When Pd2SrSiSb (I4mm) is calculated with SevenNet-0 (machine-learned potential), the formation energy is -0.79 eV per atom.
When Al4CuIr5 (P4/mmm) is calculated with optB88-vdW (remark: doubtful: it includes the strain energy of another functional's geometry), the formation energy is -0.76 eV per atom.
When NbZr2TiN2 (Amm2) is calculated with SevenNet-0 (machine-learned potential), the formation energy is -1.15 eV per atom.
When Cu3S8 (R-3) is calculated with r2SCAN+rVV10, the formation energy is -0.10 eV per atom.